When RaSnWO6 in Pnma is calculated with PET-MAD, harmonic, on a structure that the potential relaxed and DFT didn't, the wavenumber of the lowest-lying q = 0 optical phonon computed with an ML potential (negative for an unstable mode) is 48 cm^-1, the maximum phonon frequency at Γ from a machine-learned interatomic potential (no NAC) is 922 cm^-1, the MLIP-predicted frequency of the softest cell-doubling mode (negative for an unstable mode) is 32 cm^-1, the most negative phonon frequency (MLIP, 0 if no imaginary modes) is 0 cm^-1, the highest phonon wavenumber calculated with a machine-learning force field is 927 cm^-1 and the average vibrational frequency calculated with a machine-learned force field is 335 cm^-1.